We ran r2SCAN+rVV10 on Rb4NpSe5 (I4, no. 79) and found that its energy above the convex hull is 144 meV per atom, its cohesive energy Ec is 3.44 eV/atom, its D(EF) is 0.56 per eV per atom, its bare Sommerfeld coefficient is 13.3 mJ/(mol K²), its ρ is 4.50 g/cm^3 and its spin-orbit-corrected formation energy per atom is -1.276 eV/atom.